1. ZrCu2Be3 in P6/mmm, #191: r2SCAN net moment per formula unit 0.00 μB
2. ThMn12 in I-4m2: r2SCAN net moment 0.00 μB/formula unit
3. Sc2Ni3Be in P63/mmc, #194: r2SCAN magnetic moment 0.00 μB/formula unit
4. BaNiCr2O8 in R-3: r2SCAN+U magnetic moment 2.00 μB/formula unit
5. TaVSSe3 in P3m1, #156: optB88-vdW (remark: another spin order may be lower) net magnetic moment 0.80 μB per formula unit
6. Co4P6N12O in I-43m, #217: PBEsol (remark: not the ground state) magnetic moment per formula unit 12.00 μB
7. Mn2FePb in P4/mmm, #123: HSE06 (remark: another spin order may be lower) magnetic moment 11.55 μB per formula unit
8. Fe4RhAu in F-43m, #216: r2SCAN total spin moment 12.05 μB per formula unit
9. Ti3VTe6 in R-3, #148: v2-sregTM total spin moment per formula unit 4.22 μB
10. Ir4GeSi3 in Pm, #6: r2SCAN total magnetic moment per formula unit 0.00 μB
11. AlTiTe3Cl in P2/m: r2SCAN+D4 total magnetic moment 0.00 μB/formula unit
12. SrPtAl2 in Cmcm, #63: r2SCAN magnetic moment 0.00 μB per formula unit
13. KMgI3 in P63/m, #176: r2SCAN+rVV10 net magnetic moment 0.00 μB per formula unit
14. SmZn9 in P6/mmm: r2SCAN+rVV10 (remark: 4f moments left out) total magnetic moment 0.00 μB/formula unit
15. LuPtAu in P-62m, #189: r2SCAN magnetic moment 0.00 μB/formula unit
16. Y4GeS2Br4 in P-3m1, #164: r2SCAN total magnetic moment per formula unit 0.00 Bohr magnetons
17. SnI4 (stannic iodide) in P-43m, #215: r2SCAN+rVV10 magnetic moment 0.00 μB per formula unit
18. C12H12Br2Cl2CuN2 in P-1, #2: LDA total magnetic moment per formula unit 0.00 Bohr magnetons
19. Mn2Pd8Ga in C2/m, #12: BEEF-vdW (remark: not the ground state) total magnetic moment per formula unit 9.2 μB
20. Li2EuYF8 in I-4, #82: r2SCAN net magnetic moment 6.0 μB/formula unit
21. MgZn3Po4 in P-43m, #215: r2SCAN+rVV10 magnetic moment 0.00 μB per formula unit
22. SrAuTeF in P4/nmm: r2SCAN+rVV10 total magnetic moment 0.00 μB/formula unit
23. L11 PtCo in R-3m: SCAN total magnetic moment per formula unit 2.14 μB
24. La2TiMn3B4 in C222, #21: r2SCAN (remark: doubtful; another spin order may be lower) magnetic moment 3.56 μB per formula unit
25. LiNbMoO6 in P-4, #81: r2SCAN magnetic moment 0.00 μB/formula unit
26. CaCuI3 in C2/m: r2SCAN+rVV10 total spin moment per formula unit 0.00 μB
27. SnGe3Te4 in R3m: r2SCAN+rVV10 total spin moment 0.00 μB per formula unit
28. ZrVO4 in Pmc21, #26: PBEsol (remark: another spin order may be lower) magnetic moment 1.00 μB/formula unit
29. Fe3Si in P63/mmc: PBEsol total spin moment 4.63 μB/formula unit
30. HoAgSe2 in P212121: r2SCAN+rVV10 (remark: 4f moments left out) total magnetic moment per formula unit 0.00 μB
31. TiNb3SSe7 in Pm, #6: r2SCAN+D3(BJ) (remark: doubtful: a missing or small moment may come from starting with too little spin, or none; another spin order may be lower) magnetic moment 1.06 μB/formula unit
32. Ba2Ta7O8NS in P4/nmm, #129: r2SCAN magnetic moment 0.00 μB per formula unit